Computed values

Within PBE, InAlAsSb [Pmm2] is found to have a unit-cell volume of 119.4 Å³ and a number of formula units Z of 1.
Ti2F3I3 [Amm2] was studied in r²SCAN+D3(BJ), where its volume of the unit cell equals 439.3 Å³ and its number of atoms in the cell equals 16.
Within r²SCAN+rVV10, AlVSeS3 [P-1] is found to have a volume of the unit cell (24 atoms) of 524.6 Å³ and a volume per atom of 21.86 Å³.
TiTaW2C4 [P-3m1] was studied in r2SCAN, where its volume of the unit cell (Z = 1) equals 83.28 Å³.
Ag2As2Se5 [C2/m] was studied in r²SCAN+rVV10, where its unit cell volume (18 atoms) equals 457.7 Å³ and its volume per atom equals 25.43 Å³.
Sr4SnPbS6 [C2] was studied in SCAN+rVV10, where its unit cell volume equals 642.2 Å³ and its number of atoms in the cell equals 24.
Sr3CaTa2O9 [P-3m1] was studied in PBEsol, where its volume of the conventional unit cell (15 atoms) equals 209.4 Å³ and its volume per atom equals 13.96 Å³.
Within r²SCAN0, LiBF4 [I-42m] is found to have a unit cell volume (Z = 2) of 122.8 Å³.
Within PBE, MgCuPI [Pmm2] is found to have a cell volume of 105.2 Å³, a number of formula units Z of 1 and a volume per atom of 26.30 Å³.
Within r²SCAN+rVV10, Sc2NbMo3 [R-3m] is found to have a unit cell volume (hexagonal axes, 18 atoms) of 333.1 Å³ and a volume per atom of 18.51 Å³.
Zn4AtI7 [Cm] was studied in LDA, where its cell volume V (Z = 2) equals 737.7 Å³.
Ca6AlSb2 [P-62m] was studied in r²SCAN+rVV10, where its volume of the conventional unit cell equals 281.3 Å³, its number of atoms in the cell equals 9 and its volume per atom equals 31.26 Å³.
Within HSE06, Rh2CuAl [Fm-3m] is found to have a unit cell volume (16 atoms) of 206.9 Å³ and a volume per atom of 12.93 Å³.
CO2 (carbon dioxide) [Fm-3m] was studied in LDA, where its cell volume equals 83.78 Å³ and its number of atoms in the cell equals 12.
Li5AgAs2 [P-6m2] was studied in r²SCAN+rVV10, where its cell volume V (8 atoms) equals 131.5 Å³.
Within PET-MAD-S 1.6 (machine-learned potential), Hf2Se3 [R-3] is found to have a unit cell volume (hexagonal axes) of 690.4 Å³ and a number of formula units Z of 6.
Within r2SCAN, La3Bi6Sb2As [C2/m] is found to have a unit cell volume of 718.5 Å³ and a number of formula units Z of 2.
chalcopyrite cadmium tin arsenide was studied in HISS, where its volume of the unit cell (Z = 4) equals 445.1 Å³ and its volume per atom equals 27.82 Å³.
Within HSE06, TlBiO2 [P2] is found to have a unit cell volume (16 atoms) of 352.5 Å³ and a volume per atom of 22.03 Å³.
Y6IrTe5 [C2/m] was studied in r²SCAN+rVV10, where its volume of the conventional unit cell equals 699.8 Å³ and its number of formula units Z equals 2.
ScMgCuGa [F-43m] was studied in r2SCAN, where its volume of the unit cell (16 atoms) equals 270.9 Å³ and its volume per atom equals 16.93 Å³.
NbO2(NO3) [P-1] was studied in rev-vdW-DF2, where its unit cell volume equals 179.8 Å³ and its number of formula units Z equals 2.
Within r2SCAN, La3CSb [P6_3/mmc] is found to have a unit cell volume (10 atoms) of 275.8 Å³.
Within SevenNet-0 (machine-learned potential), GeSiCSn [Pmm2] (remark: doubtful: it relaxed to a cell whose proportions differ from the given one's by over 8%) is found to have a volume of the unit cell (Z = 1) of 71.59 Å³ and a volume per atom of 17.90 Å³.
KAgTe [P6_3/mmc] was studied in r²SCAN+rVV10, where its unit cell volume (Z = 2) equals 183.7 Å³.
ZrNi5Sb [P4/mmm] was studied in r2SCAN, where its unit cell volume (Z = 1) equals 99.12 Å³.
low quartz (silica) was studied in MACE-MPA-0 (machine-learned potential), where its unit cell volume equals 120.3 Å³ and its number of atoms in the cell equals 9.
Pd4S (tetrapalladium sulfide) [P-42_1c] was studied in PBEsol, where its volume of the unit cell (10 atoms) equals 144.8 Å³.
zinc-blende CdTe [F-43m] was studied in r2SCAN, where its cell volume V equals 281.5 Å³ and its number of atoms in the cell equals 8.
Within r2SCAN, MnPa4O10 [I4/m] is found to have a volume of the conventional unit cell (30 atoms) of 389.7 Å³.
Within LDA, HFeSe2 [Cmcm] (remark: doubtful) is found to have a conventional cell volume of 252.2 Å³, a number of formula units Z of 4 and a volume per atom of 15.76 Å³.
Ag3NbS3Se [R3m] was studied in r2SCAN, where its volume of the conventional unit cell (hexagonal axes) equals 673.5 Å³ and its number of formula units Z equals 3.